Within DFT (r2SCAN), Gd₂Ir₂Cu (Immm, no. 71) is found to have an unscreened Drude plasma energy of 3.92 eV, a minimum principal-axis bare plasma energy ħω_p,min of 3.81 eV, an energy of the lowest plasmon mode of 13.05 eV, a solar absorptance αs (opaque) of 46 %, a T_vis of a 10 nm film of 27 % and a hyperbolic bandwidth of 0.00 eV.

Within DFT (r2SCAN), MgCr3Pd12 (P4/mmm) is found to have an electric field gradient (EFG) Vzz at magnesium nuclei of 0.08 ×10²¹ V/m², an asymmetry parameter of the electric field gradient at Mg of 0.00, an absolute value of the nuclear quadrupole coupling constant of magnesium of 0.374 MHz and a highest NQR transition frequency for Mg of 0.112 MHz.

Within DFT (r2SCAN), Ba₂Pt₄Ga₃Ge (P4̄m2, no. 115) is found to have a bulk resistivity times mean free path along the axis where the product is largest of 57.6 ×10⁻¹⁶ Ω m².

the (103) Ni₄Ge₃Si surface (P2₁/m, no. 11) (spin-restricted) was studied in r²SCAN+rVV10, where its work function equals 4.81 eV.

Within r²SCAN+U, Zn₂MnO₄ (P4₃22, no. 95) is found to have a me* (∥ ab) of 27 m0 and a me* along c of 1.9 m0.

Sr₄NiSb₃O₁₂ (Im3̄m, no. 229) was studied in r²SCAN+U, where its asymmetry parameter of the electric field gradient at Sb equals 0.00, its absolute value of the nuclear quadrupole coupling constant of antimony equals 232 MHz and its highest NQR transition frequency for Sb equals 69.7 MHz.

Within r²SCAN+rVV10, Sn₆Te₅S (C2/m, no. 12) is found to have a B/G ratio of 1.60, a longitudinal wave speed cL of 3.73 km/s, a shear wave velocity of 2.18 km/s, a mean sound velocity vm of 2.41 km/s, a ΘD of 230 K and an amorphous limit of the lattice thermal conductivity of 0.46 W m⁻¹ K⁻¹.

Within r²SCAN+rVV10, C₁₆H₁₁BrI₂Te (P1̄, no. 2) is found to have an electric field gradient (EFG) Vzz at tellurium nuclei of -42.2 ×10²¹ V/m², an asymmetry parameter of the electric field gradient at Te of 0.43, an electric field gradient (EFG) Vzz at bromine nuclei of 69.5 ×10²¹ V/m², an asymmetry parameter of the electric field gradient at Br of 0.04, an absolute value of the nuclear quadrupole coupling constant of bromine of 519 MHz and a highest NQR transition frequency for Br of 260 MHz.